Compound & Space group & Case & Method & Result \\
\hline
ABW-type AlRbSiO$_4$ & - & F$_\text{O}$ center, site at 0.01 0.41 0.52, multiplicity 4, Wyckoff letter a & r2SCAN with HSE06 band edges & photoluminescence linewidth at 300 K for recombination of a valence-band hole with the defect in charge state 0 1.11 eV \\
monoclinic ZnCu$_2$SiSSe$_3$ & Cm & biaxially strained by +0.8% in the (001) plane & r2SCAN+D3(BJ) & mean atomic volume 20.0 Å3/atom \\
Pd3Ni13 & P-6m2 & - & PBEsol & net magnetic moment μ 0.57 μB per atom \\
Al2CS & I-42d & - & HSE06 & calculated E$_g$ 2.52 eV \\
triclinic C$_{20}$H$_{12}$FeN$_8$Pd & P$\bar{1}$ & (001) facet, top layer 2 H, then N, from the bulk band edges & HSE06 & surface ionisation energy 5.78 eV \\
InNb6S8 & P-3 & - & r2SCAN & absorption cross section per unit volume of a small sphere in water from 400 to 700 nm 13 μm²/μm³; absorption cross section per unit volume of a small sphere in water from 700 to 1350 nm 3.7 μm²/μm³ \\
trigonal In$_2$AuAg & P$\bar{3}$m1 & in the PdAuIn$_2$ lattice & vdW-DF-cx & density of electronic states g(E) within roughly 0.2 eV on either side of the Fermi level 0.396 states/eV per atom; mean magnitude of the group velocity on the Fermi surface 10.69 10⁵ m/s \\
orthorhombic InLaBa$_2$Te$_5$ & Cmc2$_1$ & - & r2SCAN+rVV10 & E_above_hull 0.0 meV/atom; cohesive energy 4.26 eV atom⁻¹; mass density 5.75 g cm⁻³; formation energy per atom including spin-orbit coupling -1.603 eV atom⁻¹ \\
rhombohedral Sr$_4$N$_2$HI & R$\bar{3}$m & - & r2SCAN & mean atoms-in-molecules (AIM) charge on Sr 1.41 e; mean atoms-in-molecules (AIM) charge on N -2.01 e; mean atoms-in-molecules (AIM) charge on H -0.81 e; mean atoms-in-molecules (AIM) charge on I -0.82 e \\
pentlandite Co$_9$S$_8$ & - & (210) facet & r2SCAN & surface formation energy 1.15 J m⁻² \\
orthorhombic MoTa & Cmmm & - & r2SCAN & mean atomic volume 16.7 Å3/atom \\
orthorhombic FeV$_2$Ti & Immm & - & r2SCAN & net magnetic moment μ 0.00 μB per atom \\
TiPt2 & Cmcm & - & r2SCAN & worst-axis ρ$_{0λ}$ 19.4 ×10⁻¹⁶ Ω m² \\
rhombohedral COSe & R3m & in the COS lattice & rVV10 & hole effective mass (harmonic mean over directions) 1.917 m_e; shear modulus (VRH average) 7.83 GPa; VRH Young's modulus 20.34 GPa; elastic stiffness coefficient c$_{11}$ 22.84 GPa; elastic stiffness coefficient c$_{12}$ 10.91 GPa \\
tetragonal PbScAgO$_4$ & I$\bar{4}$ & - & HSE06 & mass density 5.288 g cm⁻³; avg. NN distance r$_{NN}$ 2.047 angstrom; unit cell dimension a 5.227 angstrom; unit-cell parameter c 9.749 angstrom; average nearest-neighbor distance at the 4-coordinate Pb site 2.043 angstrom \\
tetragonal Zn$_3$P$_2$S$_8$ & P$\bar{4}$n2 & (111) facet, atoms: as cut & r2SCAN+rVV10 & surface semilocal IP 5.78 eV; surface semi-local DFT electron affinity (EA) 3.14 eV \\